DFT results

Mg2HfIn intermetallic in C2/m, No. 12 by HSE06 => unit cell volume (Z = 2) 169.0 Å³
Cs2AgGeBr5Cl in I4mm, No. 107 by PBEsol => cell volume (20 atoms) 605.2 Å³
PbHg3Se3Te in Pmm2, No. 25 by HSE06 => volume of the unit cell 267.9 Å³, number of formula units Z 1
beryllium tetrafluoroborate in I-42d, No. 122 by r²SCAN => volume of the conventional unit cell (44 atoms) 661.3 Å³
GaAl6Sb3As4 in C2/m by r²SCAN => cell volume 576.9 Å³, number of atoms in the cell 28
Al4Si3 in P4/mmm by r²SCAN => unit cell volume 114.9 Å³, number of atoms in the cell 7, volume per atom 16.42 Å³
Fe2GeO5 in P1 by r2SCAN+U => unit cell volume (16 atoms) 162.6 Å³
lithium iron molybdenum oxide Li2FeMoO6 in R3, No. 146 by r²SCAN => unit cell volume (hexagonal axes) 575.4 Å³, number of atoms in the cell 60
MgAg2 in Cmcm by r2SCAN+D4 => cell volume (Z = 4) 209.1 Å³
AgCuAl4 intermetallic in C2/m, No. 12 by PET-OMat-S (machine-learned potential) => unit cell volume 190.5 Å³, number of atoms in the cell 12
SrTe2S in P-42_1m, No. 113 by r2SCAN+rVV10 => unit-cell volume (8 atoms) 243.3 Å³
lanthanum scandium indium oxide La2ScInO6 in R-3, No. 148 by SevenNet-0+D3(BJ) (machine-learned potential) => unit cell volume (hexagonal axes, Z = 3) 411.4 Å³, volume per atom 13.71 Å³
barium platinum telluride BaPtTe in I4_1md, No. 109 by WC => unit cell volume 339.9 Å³, number of atoms in the cell 12
strontium rhodium oxide Sr5Rh16O32 in Cm, No. 8 by r²SCAN => cell volume V 1488 Å³, number of formula units Z 2
francium thallium gallium chloride Fr2TlGaCl6 in Fm-3m, No. 225 by r2SCAN+SOC => volume of the conventional unit cell 1281 Å³, number of formula units Z 4
Rb2CdSiTe4 in I-42m, No. 121 by r2SCAN+rVV10 => unit cell volume (Z = 2) 553.0 Å³
Y2CS in R-3m, No. 166 by r²SCAN => cell volume V (hexagonal axes, Z = 3) 228.5 Å³, volume per atom 19.04 Å³
BaNiZn intermetallic in P6_3/mmc, No. 194 by MACE-MPA-0 (machine-learned potential) => unit cell volume (6 atoms) 152.0 Å³, volume per atom 25.34 Å³
CuO in Fm-3m by MACE-MPA-0 (machine-learned potential) => unit cell volume 75.52 Å³, number of atoms in the cell 8
SnSTe in P21/c by LDA => unit cell volume (Z = 4) 362.3 Å³
W2Ni intermetallic in Cmmm, No. 65 by r²SCAN => unit-cell volume (Z = 4) 169.0 Å³
indium gallium nitride InGa2N3 in Imm2, No. 44 by RPBE => conventional cell volume 163.4 Å³, number of atoms in the cell 12
mercury zinc sulfide HgZnS2 in P3m1, No. 156 by LDA => unit cell volume 431.7 Å³, number of formula units Z 5
indium aluminum gallium sulfide In2AlGaS4 in C2, No. 5 by MACE-MPA-0 (machine-learned potential) => conventional cell volume 427.3 Å³, number of formula units Z 2, volume per atom 26.70 Å³
chalcopyrite silver aluminum selenide by HSEsol => volume of the unit cell (16 atoms) 383.5 Å³
half-Heusler YNiBi in F-43m, No. 216 by r²SCAN => cell volume 268.3 Å³, number of formula units Z 4
titanium niobium arsenide TiNbAs in P4/nmm, No. 129 by r²SCAN => unit cell volume (Z = 2) 98.77 Å³, volume per atom 16.46 Å³
Ga2NP in R3m by r²SCAN => cell volume (hexagonal axes) 187.9 Å³, number of formula units Z 3, volume per atom 15.66 Å³
TiRu3RhAl3 intermetallic in P4mm, No. 99 by SevenNet-0 (machine-learned potential) => unit-cell volume (Z = 1) 111.0 Å³
Ba2GeSiP4 in P-1, No. 2 by r²SCAN => unit cell volume 415.7 Å³, number of atoms in the cell 16, volume per atom 25.98 Å³
potassium silver fluoride K2Ag3F8 in P4/mmm, No. 123 by r²SCAN => unit-cell volume (13 atoms) 207.9 Å³, volume per atom 15.99 Å³
lanthanum zinc nitride La3ZnN in Pm-3m, No. 221 by r²SCAN => unit cell volume (5 atoms) 131.1 Å³